Computed values

Ga2ZnTe2Se2 (C2) was studied in r²SCAN+rVV10, where its average volume of zinc atoms by Bader partitioning equals 16.0 Å³, its average volume of gallium atoms by Bader partitioning equals 16.2 Å³, its average volume of tellurium atoms by Bader partitioning equals 38.0 Å³ and its average volume of selenium atoms by Bader partitioning equals 32.3 Å³.
Na on Ga's site in beta-Ga2O3 (C2/m) (site 4i at 0.34 0 0.19) was studied in r²SCAN with HSE06 band edges (remark: further charges may be stable), where its (-/2-) defect level above the top of the valence band equals 1.91 eV and its (-/2-) defect level below the bottom of the conduction band equals 2.27 eV.
Within r²SCAN+rVV10, AuBaSe3 (P2_1/m) is found to have a V_zz at the Ba nucleus of 3.76 ×10²¹ V/m², an asymmetry parameter η of the Ba EFG tensor of 0.25, an unsigned quadrupole coupling constant (QCC) of Ba of 21.4 MHz and a max. NQR freq. (Ba) of 10.8 MHz.
Within DFT-r2SCAN, Ir2MnHf3 (P4/mmm) is found to have a mean interband ε″ (800–2500 nm) of 20.
InGa3PAs3 (R3m) was studied in DFT-PBEsol, where its softest optical mode frequency at q = 0 (negative if unstable) equals 40.65 cm-1.
Within r²SCAN+rVV10, C7H11MnN5O7 (P-1) is found to have a bulk modulus K of 22 GPa.
AuSb2Te (R-3m) was studied in r²SCAN+rVV10, where its imaginary dielectric function ε_2 (interband only) at 0.5 eV equals 116, its imaginary dielectric function ε_2 (interband only) at 0.75 eV equals 69, its imaginary dielectric function ε_2 (interband only) at 1 eV equals 52, its imaginary dielectric function ε_2 (interband only) at 1.25 eV equals 40, its imaginary dielectric function ε_2 (interband only) at 1.5 eV equals 25 and its imaginary dielectric function ε_2 (interband only) at 2 eV equals 11.
PbLiRbF6 (P-31c) was studied in DFT-r2SCAN, where its computed band-gap energy equals 4.44 eV.
Within DFT-r2SCAN, YLa2Ca (R3m) is found to have an atomic volume of 38.4 Å³/atom.
the WSb2O6(100) surface (P-1) (top layer O, then Sb, from the bulk band edges) was studied in DFT-r2SCAN, where its surface ionization potential equals 6.64 eV.
Within DFT-r2SCAN, Bi2SrF11 (Ibam) is found to have an atomic volume of 17.0 Å³/atom.
Within SevenNet-0 (machine-learned potential), a neutral Ni vacancy (next to 4 Fe, 4 Ni and 4 Pt) in Fe2Pt2PdNi3 (P4mm) (32-atom cell, from the pure elements) is found to have a ΔE_f of 0.94 eV.
IrNdP (I4_1md) was studied in DFT-r2SCAN, where its atomic volume equals 19.9 Å³/atom.
C replacing P (C_P) in Ca3Ge2P4 (P2_1/c) (Wyckoff 4e, x = 0.04, y = 0.69, z = 0.22) was studied in r²SCAN with HSE06 band edges (remark: further charges may be stable), where its (0/-) defect level above the top of the valence band equals 0.15 eV and its (0/-) defect level below the bottom of the conduction band equals 1.22 eV.
AlPdSi (F-43m) was studied in DFT-r2SCAN, where its real part ε_1 of the complex permittivity for 633 nm light equals -2.9 and its imaginary part of the dielectric function at 633 nm equals 3.1.
Within r²SCAN+rVV10, Pm-3m ScAl3(100) with a Pm-3m HoMg(100) overlayer is found to have a work per unit area to separate the interface into two free surfaces of 2.57 J/m^2, a shortest film–substrate distance of 2.93 Å and a ΔΦ (film relative to the substrate) of -1.36 eV.
VNb2Ti (P4/mmm) was studied in DFT-r2SCAN, where its rigidity modulus equals 19.4 GPa, its E-modulus equals 55.6 GPa, its lateral contraction ratio ν equals 0.43, its ρ_calc equals 6.99 g cm⁻³, its bulk modulus B equals 135 GPa and its universal anisotropy index (5G_V/G_R + K_V/K_R − 6) equals 1.7.
Within r²SCAN+U, RaMnS2O8 (C2/m) is found to have a CBM effective mass of 0.53 m_0.
Ca2Ba2Sb2O (I4/mmm) was studied in DFT-HSE06, where its computed smallest valence-to-conduction band separation at the same k-point equals 0.95 eV.
Within DFT-r2SCAN, α-Bi2O3 (P21/c) is found to have a percentage change in lattice constant a for a volume change of 1% of 0.07, an axial strain ε_b (%) at a volume strain of 1% of 0.68 and a percent expansion of the c axis for 1% volume expansion of 0.28.
Within DFT-PBEsol, InKP (P-1) (remark: doubtful: it relaxed to a cell whose proportions differ from the given one's by over 8%) is found to have a hole effective mass (harmonic mean over directions) of 0.932 m_0.
UTm3Tl3S8 (R-3m) was studied in r²SCAN+rVV10, where its density-of-states mass of conduction electrons equals 5.5 m_0, its N_C (300 K) equals 3.3e+20 per cm³, its gap to the next-higher conduction band in the same spin channel equals 0.26 eV, its effective mass of a hole (m*_h) equals 6.2 m_0, its m_dh* equals 4.8 m_0 and its valence-band effective DOS at 300 K equals 2.6e+20 per cm³.
Within DFT-r2SCAN, Sc2Fe3Co (P63/mmc) is found to have a scandium site moment of -0.65 μ_B, an iron site moment of 2.64 μ_B and a cobalt site moment of 1.77 μ_B.
Within DFT-r2SCAN, SnTi2Hf3 (Cmmm) is found to have an average volume of hafnium atoms by Bader partitioning of 21.1 Å³, an average volume of titanium atoms by Bader partitioning of 15.4 Å³ and an average volume of tin atoms by Bader partitioning of 28.9 Å³.